HSE06 run on TlHBr (Immm) finished: calculated smallest direct gap = 3.28 eV, calculated band gap with SOC = 2.95 eV, calculated spin-orbit-corrected direct band-gap energy = 3.08 eV
r2SCAN run on In2W3N6 (Cm) finished: calculated smallest direct gap = 0.90 eV
HSE06 run on CsSnVBr6 (P312) finished: calculated smallest direct gap = 1.08 eV, calculated band gap with SOC = 1.01 eV
HSE06 run on Na2TlBO3 (Pmmn) finished: calculated smallest direct gap = 3.71 eV, calculated band gap with SOC = 3.50 eV, calculated spin-orbit-corrected direct band-gap energy = 3.50 eV